DFT results

orthorhombic Fe₃Rh₂Ir₃ intermetallic (Pmmm)
functional: r2SCAN
E above hull: 64 meV/atom
cohesive energy of the solid: 5.89 eV/atom
DOS at EF: 0.90 per eV per atom
Sommerfeld constant without mass enhancement: 17.04 mJ/(mol K²)
density: 14.71 g/cm3
formation energy per atom including spin-orbit coupling: -0.116 eV/atom

LaHf2Pd9 (P4/mmm)
functional: r2SCAN
E above hull: 6 meV/atom
cohesive energy of the solid: 5.32 eV/atom
DOS at EF: 0.13 per eV per atom
Sommerfeld constant without mass enhancement: 3.8 mJ/(mol K²)
density: 12.08 g/cm3
formation energy per atom including spin-orbit coupling: -0.852 eV/atom

tetragonal HfNi₃Pt₄ intermetallic (I4/mmm)
functional: r2SCAN
E above hull: 94 meV/atom
cohesive energy of the solid: 5.91 eV/atom
DOS at EF: 0.93 per eV per atom
Sommerfeld constant without mass enhancement: 17.52 mJ/(mol K²)
density: 16.66 g/cm3
formation energy per atom including spin-orbit coupling: -0.515 eV/atom

PuGa4 (Imma)
functional: r2SCAN
E above hull: 19 meV/atom
cohesive energy of the solid: 3.30 eV/atom
DOS at EF: 0.47 per eV per atom
Sommerfeld constant without mass enhancement: 5.55 mJ/(mol K²)
density: 9.21 g/cm3
formation energy per atom including spin-orbit coupling: -0.376 eV/atom

orthorhombic tantalum niobium tungsten selenide TaNb₂WSe₈ (Imm2)
functional: r²SCAN+rVV10
E above hull: 14 meV/atom
cohesive energy of the solid: 5.20 eV/atom
DOS at EF: 0.24 per eV per atom
Sommerfeld constant without mass enhancement: 6.7 mJ/(mol K²)
density: 7.51 g/cm3
formation energy per atom including spin-orbit coupling: -0.875 eV/atom

tetragonal Pu₅Ga₃ intermetallic (I4/mcm)
functional: r2SCAN
E above hull: 77 meV/atom
cohesive energy of the solid: 3.47 eV/atom
DOS at EF: 1.11 per eV per atom
Sommerfeld constant without mass enhancement: 20.96 mJ/(mol K²)
density: 12.43 g/cm3
formation energy per atom including spin-orbit coupling: -0.368 eV/atom

MnAl (R-3m)
functional: r2SCAN
E above hull: 92 meV/atom
cohesive energy of the solid: 3.64 eV/atom
DOS at EF: 0.45 per eV per atom
Sommerfeld constant without mass enhancement: 2.14 mJ/(mol K²)
density: 4.82 g/cm3
lab value: MnAl (τ (L1_0), P4/mmm): density = 5.2 g/cm³

cubic Zr₃Sn intermetallic (Pm-3m)
functional: r2SCAN
E above hull: 30 meV/atom
cohesive energy of the solid: 5.48 eV/atom
DOS at EF: 0.98 per eV per atom
Sommerfeld constant without mass enhancement: 9.24 mJ/(mol K²)
density: 7.31 g/cm3
formation energy per atom including spin-orbit coupling: -0.393 eV/atom